Computed values

ordered In0.5Al0.5S0.75Se0.25 (space group Pm) | GGA-PBEsol | volume of the conventional unit cell (8 atoms): 177.3 Å³
HfGeSi4N8 (space group R3m) | PET-OMAD-S (machine-learned potential) | cell volume (hexagonal axes, 42 atoms): 395.9 Å³
HgKS (space group C2/m) | GGA-PBEsol | cell volume V: 330.2 Å³ | number of atoms in the cell: 12
Ba2GeTe4 (space group P2_1/m) | r2SCAN meta-GGA | conventional cell volume (Z = 2): 544.2 Å³